Simulation summary

DFT-r2SCAN predicts that the 189Os nuclear gamma resonance (NGR) spectrum of LiMg4Os2H13 (lithium magnesium osmium hydride) (P6_3/mmc) has an isomer shift against a source of ¹⁸⁹Ir (Os) of 0.02 mm/s. DFT-r2SCAN gives the 189Os nuclear gamma resonance (NGR) spectrum of TiRuOsGe (titanium ruthenium osmium germanide) (F-43m) an isomer shift against a source of ¹⁸⁹Ir (Os) of 0.60 mm/s and a quadrupole coupling (Os) of 0.00 mm/s. DFT-r2SCAN gives the 189Os Mössbauer spectrum of TiRuOsSi (F-43m) an isomer shift against a source of ¹⁸⁹Ir (Os) of 0.32 mm/s and a quadrupole coupling (Os) of 0.00 mm/s. r²SCAN+rVV10 predicts that the 189Os nuclear gamma resonance (NGR) spectrum of Os2OBr8 (C2/m) has an isomer shift against a source of ¹⁸⁹Ir (Os) of 0.28 mm/s. DFT-r2SCAN predicts that the 189Os Mössbauer spectrum of Th7Os3 (P63mc) has an isomer shift against a source of ¹⁸⁹Ir (Os) of -2.30 mm/s.